PBEsol predicts that HgPtTaLi (F4̄3m, #216) has a softest optical mode frequency at q = 0 (negative if unstable) of 125.3 cm-1, a direction-averaged optical dielectric constant of 22.28, a n_∞ (orientational average) of 4.721 and an optical birefringence (extraordinary minus ordinary) of 0.000.
HSE06 predicts that the (11-20) surface of RbCrVCl6 (P312) (9.3 Å film) has a computed band gap of 1.1 eV.
PBEsol predicts that Pd3AgCu2 (P-3m1) (+1.2% shear strain between [11-20] and [0001]) has a softest optical mode frequency at q = 0 (negative if unstable) of 50.18 cm-1.
HSE06 gives Ba₈As₅Cl (I4̄, #82) a computed band gap of 1.7 eV.